Computed values

We ran the study of a defect in HSE06 (with r2SCAN+rVV10's lattice and size correction) on B incorporated on the C sublattice in calcite-type magnesium carbonate and found that its defect acceptor ionization energy EA − EV calculated with HSE06 is 1.53 eV and its depth of the deepest CTL from the closest band edge (HSE06 hybrid functional) is 1.53 eV.